Calculated properties

We ran r²SCAN on Sr₂AlVO₆ [Fm3̄m] (remark: doubtful) and found that its directionally averaged lattice thermal conductivity κ_L at 300 K is 9.099 W/m-K and its κ_l,avg (300 K, no isotope scattering) is 9.119 W/m-K.